Computed values

Formula  Symmetry  Functional  Bulk modulus [GPa]
Pb6S5  C2/m, #12  PBEsol  45